First-principles data

## WRuN (space group R3m)
PBE results
atomic volume: 11.8 Å3/atom

## hexagonal MgB2 (space group P6/mmm), same cell size and shape as LuB2
LDA results
softest optical mode frequency at q = 0 (negative if unstable): 275.4 cm⁻¹

## tetragonal ordered Mg0.25Zn0.75Te (space group P-4m2)
r²SCAN+rVV10 results
E_form: -0.65 eV/atom

## tetragonal CaGe2 (space group I4/mmm)
PBE+D3(BJ) results
calculated electronic band gap: 0.00 eV

## NaLiCuSb (space group F-43m)
HSE06 results
calculated electronic band gap: 1.09 eV

## orthorhombic CsAgF5 (space group Cmmm)
r2SCAN results
density: 4.43 g/cm³
ΔE vs. competing phases: 32 meV/atom
cohesive energy of the solid: 2.80 eV/atom
N(EF): 0.08 per eV per atom

## orthorhombic Rb2Mn3S4 (space group C222)
PBE results
atomic volume: 24.1 Å3/atom

## cubic ordered KMg0.5Zn0.5F3 (space group Fm-3m)
r²SCAN+U results
shear modulus: 44.5 GPa
modulus of elasticity: 113 GPa

## CrVTe2I (space group Pnma)
r2SCAN results
max. atomic moment: 3.33 μB
net magnetization: 0.50 T
magnetic energy difference ΔE = E_other − EFM (lowest-energy other order): 13.7 meV per magnetic atom

## KPbNbTcO6 (space group P4mm)
r2SCAN results
magnetic moment: 0.00 μ_B/atom

## rutile MgF2, (001)-oriented surface, d_slab = 10.7 Å
HSE06+D3(BJ) results
calculated electronic band gap: 8.05 eV
measured: bulk MgF2 (P42/mnm): band gap 12.2 eV

## tetragonal Mn2CoH5 (space group I4mm)
r2SCAN results
magnetic moment: 0.00 μ_B/atom